Calculated properties

CoFeO5P (Pnma) by hybrid DFT (HSE06) -> ion-clamped dielectric constant 3.85, refractive index (RI) 1.96, birefringence 0.191, reflectance in the transparent region below the gap 0.105, electronic contribution to the polarizability 10.2 Å³ per formula unit
double perovskite barium holmium tantalate by hybrid DFT (HSE06) -> ion-clamped dielectric constant 4.07, refractive index (RI) 2.02, birefringence 0.000, reflectance in the transparent region below the gap 0.114, electronic contribution to the polarizability 18.1 Å³ per formula unit
SnCdAg2Se2S2 (Fmm2) by r2SCAN and r2SCAN+rVV10 -> ion-clamped dielectric constant 8.11, ionic dielectric constant 3.10, refractive index (RI) 2.85, birefringence 0.027, reflectance in the transparent region below the gap 0.231, electronic contribution to the polarizability 34.6 Å³ per formula unit
NbNaO2 (P6_3/mmc) by r2SCANh -> ion-clamped dielectric constant 7.59, frequency of the lowest Γ-point optical mode 80 cm-1, wavenumber of the highest vibrational mode at the Brillouin zone center with TO–LO splitting 719 cm-1